DFT results

Compound	Space group	Theory	Energy above hull [meV/atom]	Cohesive energy [eV/atom]	States at Fermi level [per eV per atom]	Unenhanced Sommerfeld coefficient [mJ/(mol K²)]	Density [g/cm³]	Formation energy with spin-orbit coupling [eV/atom]
titanium tantalum silicide (Ti$_2$TaSi$_2$)	P4/mbm, no. 127	r2SCAN	0.0	6.12	0.41	4.85	7.27	-0.790
iridium platinum silicide (IrPtSi$_2$)	Pmc2$_1$, no. 26	r2SCAN	0.0	6.31	0.13	1.20	12.58	-0.753